Simulation summary

formula; symmetry; theory; atomic volume [Å3/atom]
PtNi4; I4/m; r2SCAN; 11.6
AsIn2Sb; Cm; LAK; 33.7